Simulation summary

Calculations on Ca3GeN3 (space group R-3) with r2SCAN shifted to the HSE06 gap yield a long-wavelength limit of the optical refractive index n_∞ of 2.38, an electronic contribution to the dielectric constant of 5.68, a refractive index at 589 nm of 2.58, a birefringence Δn at long wavelengths of 0.188, a birefringence Δn at 589 nm of 0.447 and a photon energy at which the direct absorption coefficient reaches 1 μm⁻¹ of 1.67 eV.
With r2SCAN+rVV10 shifted to the HSE06 gap, we obtain for In2TeS2 (space group I41md, No. 109) a long-wavelength limit of the optical refractive index n_∞ of 2.42, an electronic contribution to the dielectric constant of 5.87, a refractive index at 589 nm of 2.62, a birefringence Δn at long wavelengths of 0.066, a birefringence Δn at 589 nm of 0.057 and a photon energy at which the direct absorption coefficient reaches 1 μm⁻¹ of 2.55 eV.
Calculations on Zn2NI (space group Pnma, No. 62) with r2SCAN shifted to the HSE06 gap yield a long-wavelength limit of the optical refractive index n_∞ of 2.37, an electronic contribution to the dielectric constant of 5.61, a refractive index at 589 nm of 2.49, a birefringence Δn at long wavelengths of 0.062, a birefringence Δn at 589 nm of 0.065 and a ν_d of 15.
With r2SCAN shifted to the HSE06 gap, we obtain for K2SrHgF8 (space group P2/m, No. 10) a long-wavelength limit of the optical refractive index n_∞ of 1.93, an electronic contribution to the dielectric constant of 3.73, a refractive index at 589 nm of 1.63, a birefringence Δn at long wavelengths of 0.421, a birefringence Δn at 589 nm of 0.781 and a photon energy at which the direct absorption coefficient reaches 1 μm⁻¹ of 1.60 eV.
With r2SCAN+rVV10 shifted to the HSE06 gap, we obtain for Rb3Tb2TmTe6 (space group C2/m, No. 12) a long-wavelength limit of the optical refractive index n_∞ of 2.47, an electronic contribution to the dielectric constant of 6.10, a refractive index at 589 nm of 2.75, a birefringence Δn at long wavelengths of 0.151, a birefringence Δn at 589 nm of 0.269 and a photon energy at which the direct absorption coefficient reaches 1 μm⁻¹ of 2.91 eV.
With r2SCAN+rVV10 shifted to the HSE06 gap, we obtain for AgPaCl6 (space group C2/m) a long-wavelength limit of the optical refractive index n_∞ of 1.93, an electronic contribution to the dielectric constant of 3.74, a refractive index at 589 nm of 2.01, a birefringence Δn at long wavelengths of 0.090, a birefringence Δn at 589 nm of 0.134 and a ν_d of 15.
With r2SCAN+rVV10 shifted to the HSE06 gap, we obtain for RbTlMgCl4 (space group P21/m, No. 11) a long-wavelength limit of the optical refractive index n_∞ of 1.75, an electronic contribution to the dielectric constant of 3.05, a refractive index at 589 nm of 1.78, a birefringence Δn at long wavelengths of 0.043, a birefringence Δn at 589 nm of 0.047 and a ν_d of 31.
Calculations on BaCaAl4O8 (space group P-31m, No. 162) with r2SCAN shifted to the HSE06 gap yield a long-wavelength limit of the optical refractive index n_∞ of 1.70, an electronic contribution to the dielectric constant of 2.88, a refractive index at 589 nm of 1.71, a birefringence Δn at long wavelengths of 0.007, a birefringence Δn at 589 nm of 0.008 and a ν_d of 59.